Simulation summary

triclinic O9 W2 Y2 (P-1, #2) was studied in r²SCAN, where its energy offset between the first and second valence bands equals 0.13 eV. orthorhombic H1 S1 Tl1 (Cmcm, #63) was studied in r²SCAN, where its energy offset between the first and second valence bands equals 1.31 eV. Within r2SCAN+rVV10, cubic perovskite RbGeI3 is found to have an energy offset between the first and second valence bands of 1.32 eV. WMo2Te2Se4 (P3m1) was studied in r2SCAN+rVV10, where its energy offset between the first and second valence bands equals 0.78 eV. Within r2SCAN+rVV10, orthorhombic C6H13ClN2 (Cmc21, #36) is found to have an energy offset between the first and second valence bands of 0.00 eV. orthorhombic H6 K3 P1 (Cmc21, #36) was studied in r²SCAN, where its energy offset between the first and second valence bands equals 0.10 eV. Within r²SCAN, tetragonal H5 Na3 Zn1 (I4/mcm, #140) is found to have an energy offset between the first and second valence bands of 0.53 eV. Within r2SCAN+rVV10, Tm2HgSe4 (Fd-3m) is found to have an energy offset between the first and second valence bands of 0.00 eV. K3LuP2 (Ibam) was studied in r2SCAN+rVV10, where its energy offset between the first and second valence bands equals 0.32 eV. Within r2SCAN+rVV10, trigonal Ca1 Cl6 Mg1 Sr1 (P-31c, #163) is found to have an energy offset between the first and second valence bands of 0.00 eV. rhombohedral Br1 Cl1 F1 La1 (R3m, #160) was studied in r2SCAN+rVV10, where its energy offset between the first and second valence bands equals 0.07 eV. Within r2SCAN+rVV10, trigonal Mo1 Se2 Te4 W2 (P3m1, #156) is found to have an energy offset between the first and second valence bands of 0.13 eV. rhombohedral N1 Se1 Ta1 (R-3m, #166) was studied in r2SCAN+rVV10, where its energy offset between the first and second valence bands equals 0.00 eV. rhombohedral As1 Po2 Rb1 (R-3m, #166) was studied in r2SCAN+rVV10, where its energy offset between the first and second valence bands equals 0.01 eV. triclinic C26H10N4S4 (P-1, #2) was studied in r2SCAN+rVV10, where its energy offset between the first and second valence bands equals 0.29 eV. Within r2SCAN+rVV10, LaSe2 (P21/c) is found to have an energy offset between the first and second valence bands of 0.00 eV. Within r2SCAN+rVV10, triclinic C10H10S8 (P-1, #2) is found to have an energy offset between the first and second valence bands of 0.10 eV. orthorhombic N1 Nb1 O3 Sr2 (Cmcm, #63) was studied in r²SCAN, where its energy offset between the first and second valence bands equals 0.83 eV. Within r²SCAN, monoclinic Cs2 F7 K1 Sn2 (C2/m, #12) is found to have an energy offset between the first and second valence bands of 0.26 eV. Within r²SCAN, TbTmS4 (Cm) is found to have an energy offset between the first and second valence bands of 0.00 eV. NaTl3Cr2O8 (P-3m1) was studied in r²SCAN, where its energy offset between the first and second valence bands equals 0.30 eV. orthorhombic Pt3 S8 V2 (Pbam, #55) was studied in r²SCAN, where its energy offset between the first and second valence bands equals 0.00 eV. triclinic C7H8AgN3O4 (P-1, #2) was studied in r2SCAN+rVV10, where its energy offset between the first and second valence bands equals 0.27 eV. triclinic C15H15BrN2O3 (P-1, #2) was studied in r2SCAN+rVV10, where its energy offset between the first and second valence bands equals 0.02 eV. Within r2SCAN+rVV10, triclinic C14H11ErN2O11 (P-1, #2) is found to have an energy offset between the first and second valence bands of 0.03 eV. Within r²SCAN, orthorhombic In2 O5 Ti1 (Cmcm, #63) is found to have an energy offset between the first and second valence bands of 0.01 eV. α-HfMo2O8 was studied in r2SCAN+rVV10, where its energy offset between the first and second valence bands equals 0.00 eV. Within r²SCAN, monoclinic Ag3 F7 Ru1 (Cm, #8) is found to have an energy offset between the first and second valence bands of 0.00 eV. Within r²SCAN, monoclinic F7 K3 Te1 (Cm, #8) is found to have an energy offset between the first and second valence bands of 1.43 eV. trigonal F1 Ir1 Se2 (P3m1, #156) was studied in r2SCAN+rVV10, where its energy offset between the first and second valence bands equals 0.05 eV. Within r2SCAN+rVV10, monoclinic Ga1 K3 Se3 (C2/m, #12) is found to have an energy offset between the first and second valence bands of 0.09 eV. Within r²SCAN, HgTeO3 (P-1) is found to have an energy offset between the first and second valence bands of 0.08 eV.